DFT results

| crystal | symmetry | functional | remark | result |
|---|---|---|---|---|
| Ti2Cd3 intermetallic | Fdd2, no. 43 | DFT (r2SCAN) | - | cell volume V (40 atoms) 785.2 Å³ |
| Ag3RhCo6 | P3m1 | hybrid DFT (HSE06) | doubtful | cell volume V 142.3 Å³; number of formula units Z 1 |